Simulation summary

Q: What does r²SCAN give for Al$_{5}$AsSb$_{4}$ in Imm2 (at 0.5 GPa)?
A: The lowest optical phonon frequency at Γ (imaginary shown as negative) is 58.80 cm-1, the lattice thermal conductivity at 300 K, averaged over x, y and z is 37.22 W/m·K and the mean phonon thermal conductivity κ$_{ph}$ at 300 K, excluding phonon-isotope scattering is 38.19 W/m·K.